First-principles data

We ran r2SCAN meta-GGA on Bi6IrO12 (space group R-3) (remark: without scattering by spins) and found that its κ_lat along the a axis at room temperature from the phonon Boltzmann equation in r2SCAN is 1.59 W/(m·K), its κL along b at room temperature (r2SCAN, phonon BTE) is 1.59 W/(m·K), its lattice contribution to the c-axis thermal conductivity at room temperature from Boltzmann transport theory at the r2SCAN level is 2.25 W/(m·K), its isotope-pure κph at room temperature, averaged over directions (BTE, r2SCAN) is 1.81 W/(m·K) and its κL along the highest-κ direction at room temperature (r2SCAN, BTE) is 2.25 W/(m·K).

When GdDyS2Br2 (space group Pmm2) is calculated with r²SCAN+rVV10 (remark: 4f levels left out), the calculated band gap is 3.07 eV.